{"formula": "orthorhombic CaBr2(010) grown on cubic PbTe(100)", "xc": "r2SCAN+rVV10 with HSE06 band edges", "valence offset (film less substrate) [eV]": -3.24}
{"formula": "λ-LaBO3(101) grown on cubic CaTe(100)", "xc": "r2SCAN+rVV10 with HSE06 band edges", "valence offset (film less substrate) [eV]": -3.14, "conduction offset (film less substrate) [eV]": 1.57}
{"formula": "rhombohedral AlF3(11-20) grown on monoclinic HfO2(10-1)", "xc": "r2SCAN+rVV10 with HSE06 band edges", "valence offset (film less substrate) [eV]": -4.31, "conduction offset (film less substrate) [eV]": 0.77}
{"formula": "cubic Ge(110) grown on orthorhombic CaH2(011), coincidence cell 2", "xc": "r2SCAN+rVV10 with HSE06 band edges", "valence offset (film less substrate) [eV]": 2.65, "conduction offset (film less substrate) [eV]": -0.805}
{"formula": "trigonal Li2ZrF6(10-10) grown on tetragonal SnO2(100)", "xc": "r2SCAN+rVV10 with HSE06 band edges", "valence offset (film less substrate) [eV]": -2.46, "conduction offset (film less substrate) [eV]": 3.67}
{"formula": "t-ZrO2(100) grown on orthorhombic NaAlF4(010)", "xc": "r2SCAN+rVV10 with HSE06 band edges", "valence offset (film less substrate) [eV]": 3.15, "conduction offset (film less substrate) [eV]": -0.45}
{"formula": "hexagonal BN(0001) grown on orthorhombic In4Te3(010)", "xc": "r2SCAN+rVV10 with HSE06 band edges", "valence offset (film less substrate) [eV]": -2.70, "conduction offset (film less substrate) [eV]": 2.35}
{"formula": "F-43m GaAs(111)B on R-3m TlSbTe2(0001)", "xc": "r2SCAN+rVV10 with HSE06 band edges", "valence offset (film less substrate) [eV]": -0.0362, "conduction offset (film less substrate) [eV]": 1.16}
{"formula": "orthorhombic Sr3As4(110) grown on cubic ZnS(100)", "xc": "r2SCAN+rVV10 with HSE06 band edges", "valence offset (film less substrate) [eV]": 1.02, "conduction offset (film less substrate) [eV]": -1.26}
{"formula": "rhombohedral RbErO2(0001) grown on orthorhombic LaYO3(110)", "xc": "r2SCAN+rVV10 with HSE06 band edges", "remark": "4f levels left out", "valence offset (film less substrate) [eV]": 1.90, "conduction offset (film less substrate) [eV]": 0.63}